DFT results

amorphous Si66Y23P11 oxide / r2SCAN+rVV10 (remark: a learned potential made the glass) / optical relative permittivity ε_opt 2.49 / static dielectric constant 6.43
glassy 34.4B2O3-25.6Al2O3-40SiO2 (mol%) / r2SCAN+rVV10 (remark: a learned potential made the glass; the cells have voids) / optical relative permittivity ε_opt 2.29 / static dielectric constant 4.61
glassy 78TiO2-22ZrO2 (mol%) / r2SCAN+rVV10 (remark: a learned potential made the glass) / optical relative permittivity ε_opt 5.44 / static dielectric constant 31.6
glassy 27B2O3-54SiO2-19Al2O3 (mol%) / r2SCAN+rVV10 (remark: a learned potential made the glass) / optical relative permittivity ε_opt 2.22 / static dielectric constant 4.23
glassy 62SnO2-38ZnO (mol%) / r2SCAN+rVV10 (remark: a learned potential made the glass) / optical relative permittivity ε_opt 4.25 / static dielectric constant 16.5
amorphous Ge48Se32Te20 / r2SCAN+rVV10 (remark: a learned potential made the glass) / optical relative permittivity ε_opt 14.0 / static dielectric constant 29.6
glassy 53.7Ta2O5-31.5Y2O3-14.8ZrO2 (mol%) / r2SCAN+rVV10 (remark: a learned potential made the glass) / optical relative permittivity ε_opt 4.30 / static dielectric constant 19.9
glassy Hf0.9Al0.05Si0.05O0.79N0.79 / r2SCAN+rVV10 (remark: a learned potential made the glass) / optical relative permittivity ε_opt 5.80 / static dielectric constant 23.9
glassy Al0.55La0.23Mg0.22O1.249N0.094 / r2SCAN+rVV10 (remark: a learned potential made the glass) / optical relative permittivity ε_opt 3.30 / static dielectric constant 13.6
amorphous La46Hf40Sc14 oxide / r2SCAN+rVV10 (remark: a learned potential made the glass) / optical relative permittivity ε_opt 4.32 / static dielectric constant 24.0
glassy 60.1HfO2-21Ta2O5-18.9Lu2O3 (mol%) / r2SCAN+rVV10 (remark: a learned potential made the glass) / optical relative permittivity ε_opt 4.28 / static dielectric constant 20.4
amorphous La43Al37Hf20 oxide / r2SCAN+rVV10 (remark: a learned potential made the glass) / optical relative permittivity ε_opt 3.72 / static dielectric constant 18.3
glassy As37Ge24Se39 / r2SCAN+rVV10 (remark: a learned potential made the glass) / optical relative permittivity ε_opt 9.93 / static dielectric constant 13.4
amorphous Hf74Ge26 oxide / r2SCAN+rVV10 (remark: a learned potential made the glass) / optical relative permittivity ε_opt 4.08 / static dielectric constant 16.9
glassy 56B2O3-16.4Al2O3-17.2SiO2-10.3MgO (mol%) / r2SCAN+rVV10 (remark: a learned potential made the glass) / optical relative permittivity ε_opt 2.22 / static dielectric constant 4.24
glassy 78.8SiO2-21.2B2O3 (mol%) / r2SCAN+rVV10 (remark: a learned potential made the glass) / optical relative permittivity ε_opt 2.12 / static dielectric constant 3.63
glassy 91.9SiO2-8.1P2O5 (mol%) / r2SCAN+rVV10 (remark: a learned potential made the glass; the cells have voids) / optical relative permittivity ε_opt 2.19 / static dielectric constant 4.05
glassy 83SiO2-17CaO (mol%) / r2SCAN+rVV10 (remark: a learned potential made the glass) / optical relative permittivity ε_opt 2.32 / static dielectric constant 5.35
amorphous Hf77La18Ba5 oxide / r2SCAN+rVV10 (remark: a learned potential made the glass) / optical relative permittivity ε_opt 4.18 / static dielectric constant 20.0
amorphous Si49Y30Al21 oxynitride with 32% N / r2SCAN+rVV10 (remark: a learned potential made the glass) / optical relative permittivity ε_opt 3.45 / static dielectric constant 10.7
glassy 50SnO2-30GeO2-20WO3 (mol%) / r2SCAN+rVV10 (remark: a learned potential made the glass) / optical relative permittivity ε_opt 3.61 / static dielectric constant 11.1
glassy 49.1Ta2O5-26.3Ga2O3-24.6HfO2 (mol%) / r2SCAN+rVV10 (remark: a learned potential made the glass) / optical relative permittivity ε_opt 3.94 / static dielectric constant 15.5
amorphous Sn13Se87 / r2SCAN+rVV10 (remark: a learned potential made the glass) / optical relative permittivity ε_opt 7.89 / static dielectric constant 10.9
glassy Si62N38 (mass density 2.821 g cm⁻³) / r2SCAN+rVV10 (remark: a learned potential made the glass) / optical relative permittivity ε_opt 9.71 / static dielectric constant 14.8